{"compound": "Zr4Nb4Ni", "space_group": "Cmc2_1", "method": "r2SCAN with the coupling to phonons", "r2SCAN electronic specific heat coefficient γ, including any spin-orbit correction [mJ/(mol K²)]": 45.88}
{"compound": "amorphous Si75C17O8 at 2.451 g/cm³", "method": "r2SCAN+rVV10", "remark": "a learned potential made the glass; this method failed its lab check; its conductivities tend to be low", "Allen-Feldman thermal conductivity at 300 K [W/(m K)]": 0.741, "thermal diffusivity (300 K) [mm²/s]": 0.408}
{"compound": "La3Ag2Au9", "space_group": "Immm", "method": "r²SCAN", "DOS at the Fermi level (SOC included) [per eV per atom]": 0.43}
{"compound": "SrHfCu10", "space_group": "Pmmm", "method": "r²SCAN", "unscreened free-electron (Drude) plasma energy [eV]": 4.87, "unscreened plasma energy (minimum over polarisation directions) [eV]": 3.82, "lowest plasmon excitation energy [eV]": 8.27, "plasmonic quality factor −ε1/ε2 at 633 nm": 0.79, "solar absorptivity of the opaque material [%]": 30, "visible transmittance T_vis at a film thickness of 10 nm [%]": 36}
{"compound": "W2Mo3", "space_group": "I4/mmm", "system": "(107) surface", "method": "r²SCAN", "WF [eV]": 4.36}
{"compound": "InPuVCl6", "space_group": "P-31c", "method": "r2SCAN+U", "In 5s PDOS per atom integrated over occupied states": 1.9, "centroid of the occupied In 5s PDOS (E_VBM = 0) [eV]": -2.54, "In 5p PDOS per atom integrated over occupied states": 0.6, "Pu 6d PDOS per atom integrated over occupied states": 1.7, "Pu 5f PDOS per atom integrated over occupied states": 5.2, "centroid of the occupied Pu 5f PDOS (E_VBM = 0) [eV]": -1.10}
{"compound": "LuWN3", "space_group": "C2/c", "method": "r²SCAN", "magnetic moment [μB per atom]": 0.00}
{"compound": "zinc silicate", "space_group": "I-42m", "method": "r²SCAN", "hole effective mass (harmonic mean over directions) [m_e]": 1.757}
{"compound": "1T-zirconium diselenide", "space_group": "P-3m1", "method": "HSE", "formation energy [eV atom⁻¹]": -1.56}
{"compound": "BaZnIn", "space_group": "C2/m", "system": "neutral In self-interstitial, 24-atom cell", "method": "GGA-PBEsol", "density of electronic states g(E) within roughly 0.4 eV on either side of the Fermi level [states/eV per atom]": 0.530}
{"compound": "DyGaAl", "space_group": "P63/mmc", "method": "r²SCAN", "resistivity ρ at 300 K [μΩ cm]": 24.9}
{"compound": "Ag2MgSiTe4", "space_group": "I-42m", "method": "r2SCAN+rVV10", "pressure coefficient of the highest-frequency mode [cm-1/GPa]": 6.8, "Grüneisen constant of the highest-frequency vibration": 0.89, "lowest Grüneisen parameter among modes from 50 cm-1 upward": -0.7, "bulk modulus [GPa]": 46}